DFT results

[PET-OMAD-S (machine-learned potential)] KGeP (R3m, No. 160): unit cell volume (hexagonal axes, 9 atoms) = 222.7 Å³
[DFT-LDA] lead diselenide (I4/mcm, No. 140): unit cell volume = 305.9 Å³, number of atoms in the cell = 12
[LAK] Ba2SiGeN4 (I-4, No. 82): unit cell volume = 248.3 Å³, number of formula units Z = 2
[r2SCAN meta-GGA] Al2PtSrAs (I4mm, No. 107): unit cell volume (Z = 2) = 205.1 Å³
[DFT (PBEsol)] TaNaAs2 (R-3m, No. 166) (remark: doubtful: it relaxed to a cell whose proportions differ from the given one's by over 8%): unit cell volume (hexagonal axes, Z = 3) = 243.1 Å³
[MS-PBEl] V2PdGa (P4/mmm): unit cell volume (4 atoms) = 55.39 Å³
[DFT (PBEsol)] WDyO4 (Cmmm, No. 65): unit cell volume = 155.4 Å³, number of formula units Z = 2, volume per atom = 12.95 Å³
[r2SCAN+SOC] Ga4PdSc5 (P4/mmm, No. 123): unit cell volume (Z = 1) = 185.2 Å³, volume per atom = 18.52 Å³
[r2SCAN meta-GGA] TiSrN2 (P4/nmm, No. 129): unit cell volume = 116.5 Å³, number of atoms in the cell = 8, volume per atom = 14.56 Å³
[r2SCAN meta-GGA] vacancy-ordered double perovskite Cs2SnBr6 (Fm-3m): unit cell volume = 1323 Å³, number of atoms in the cell = 36
[HSE06 hybrid DFT] lead(IV) sulfide (I4/mcm, No. 140): unit cell volume = 284.6 Å³, number of formula units Z = 4
[DFT (PBEsol)] Sc2SiGeO7 (Cm): unit cell volume (Z = 2) = 262.8 Å³, volume per atom = 11.95 Å³
[EAM (force field)] CuW2Ta (Fm-3m, No. 225): unit cell volume (16 atoms) = 248.5 Å³
[DFT (PBE)] CSi2 (Imma, No. 74): unit cell volume (Z = 4) = 150.3 Å³
[HISS] PbScIO6 (P312, No. 149): unit cell volume = 130.7 Å³, number of formula units Z = 1, volume per atom = 14.52 Å³
[revTPSS] TaCl3 (C2/m): unit cell volume = 468.2 Å³, number of atoms in the cell = 16
[PET-MAD-S 1.6 (machine-learned potential)] Zn6S5Se (P3m1, No. 156): unit cell volume = 241.5 Å³, number of formula units Z = 1, volume per atom = 20.12 Å³
[r2SCAN meta-GGA] Ti4Pd (I4/mmm): unit cell volume = 165.0 Å³, number of atoms in the cell = 10
[rVV10] monoclinic molybdenum ditelluride: unit cell volume = 320.6 Å³, number of formula units Z = 4
[PBE+D3(BJ)] SnHfSe4 (P2/m, No. 10): unit cell volume (Z = 1) = 150.9 Å³, volume per atom = 25.14 Å³
[SevenNet-l3i5 (machine-learned potential)] Ni3Pt3FeMn (P4mm, No. 99): unit cell volume (8 atoms) = 105.7 Å³
[TPSS] D03 GaFe3 (Fm-3m, No. 225): unit cell volume = 185.0 Å³, number of formula units Z = 4
[r2SCAN meta-GGA] Hg7Se6Te (R3m, No. 160): unit cell volume (hexagonal axes) = 1281 Å³, number of formula units Z = 3, volume per atom = 30.51 Å³
[r2SCAN meta-GGA] Pt5Y (P6/mmm, No. 191): unit cell volume = 108.2 Å³, number of atoms in the cell = 6
[DFT (PBE)] La2CuAl (P4/mmm): unit cell volume = 104.0 Å³, number of formula units Z = 1
[optB86b-vdW] AgPa2 (R-3m, No. 166): unit cell volume (hexagonal axes) = 207.2 Å³, number of formula units Z = 3
[r2SCAN+rVV10] WTi2Zr2Ba5N10 (P4, No. 75): unit cell volume (Z = 2) = 671.2 Å³
[HSE06 hybrid DFT] PdRbCsC2 (P3m1, No. 156): unit cell volume (5 atoms) = 142.1 Å³
[r2SCAN meta-GGA] AlHfY2N (P4/mmm, No. 123): unit cell volume = 100.2 Å³, number of formula units Z = 1
[PBEsol+SOC] D022 tantalum trialuminide: unit cell volume (8 atoms) = 124.8 Å³
[r2SCAN meta-GGA] Nb4Mo5 (I4/mmm): unit cell volume (18 atoms) = 298.9 Å³, volume per atom = 16.60 Å³
[r2SCAN+rVV10] WSnS2Te2 (P3m1, No. 156): unit cell volume (6 atoms) = 151.6 Å³